First-principles data

NiCoO$_{2}$ (P2/m)
functional: SevenNet-l3i5 (machine-learned potential)
remark: doubtful: it relaxed to a cell whose proportions differ from the given one's by over 8%
volume of the unit cell: 38.49 Å³
number of atoms in the cell: 4